DFT results

formula; space group; functional; unit cell volume [Å³]; number of formula units Z
SrPtSn2; Cmcm; r2SCAN meta-GGA; 420.5; 4